r2SCAN+rVV10 run on IrPCl2 in P3m1, 193Ir Mössbauer spectrum finished: isomeric shift of iridium referred to Ir metal = 0.09 mm/s
DFT (r2SCAN) run on hexagonal Al₃CuHf₃Ir₂ in P-62m, 193Ir Mössbauer effect finished: isomeric shift of iridium referred to Ir metal = 1.58 mm/s
DFT (r2SCAN) run on monoclinic GaIr₂La₂ in C2/c, 193Ir Mössbauer effect finished: isomeric shift of iridium referred to Ir metal = 1.46 mm/s
DFT (r2SCAN) run on La2Rh3Ir in R-3m, 193Ir Mössbauer spectrum finished: isomeric shift of iridium referred to Ir metal = 1.41 mm/s